Simulation summary

## Sr2MgGa2 (C2/m, No. 12)
r2SCAN results
elastic modulus c46: 3.4 GPa

## Nb2O5(100) with a Mo(110) overlayer
r2SCAN+rVV10 results
remark: this method failed a lab check: a work of adhesion's change between two substrates
W_sep: 2.13 J/m^2
adhesion energy Wad (capped at twice the metal's surface energy): 2.13 J/m^2
Young–Dupré contact angle: 112 deg

## BaZrO3 (I4/mcm), holes
r2SCAN+SOC results
absolute Seebeck coefficient S(T = 900 K) at doping level N = 1e+18 cm⁻³: 856 μV K⁻¹
absolute Seebeck coefficient S(T = 900 K) at doping level N = 1e+19 cm⁻³: 658 μV K⁻¹
absolute Seebeck coefficient S(T = 900 K) at doping level N = 1e+20 cm⁻³: 459 μV K⁻¹
absolute Seebeck coefficient S(T = 900 K) at doping level N = 1e+21 cm⁻³: 262 μV K⁻¹

## Sr2NBr(10-14) (R-3m)/Pb2O3(10-1) (P21/c)
r2SCAN+rVV10 with HSE06 band edges results
valence band lineup (Sr2NBr measured from Pb2O3): 1.32 eV
conduction band lineup (Sr2NBr measured from Pb2O3): 2.21 eV